Simulation summary

Calculations on In2SiTe6 (#15) with r2SCAN+rVV10 yield a hole effective mass at 27 degrees from the direction perpendicular to the ab plane of 0.67 m_0, a m*h,b of 1.5 m_0 and a hole effective mass at 7° from [10−1] of 3.4 m_0.

With r2SCAN+rVV10, we obtain for Mg(H2PO4)2·4H2O (#2) a hole effective mass at 18 degrees from the direction perpendicular to the ab plane of 8.7 m_0 and a hole effective mass at 14° from [111] of 23 m_0.

Calculations on Ba5Pu2O12 (#2) with r2SCAN meta-GGA yield a c-axis hole mass mh,c of 2.6 m_0, a hole effective mass at 15° from [110] of 9.0 m_0 and a hole effective mass at 7° from [1−10] of 31 m_0.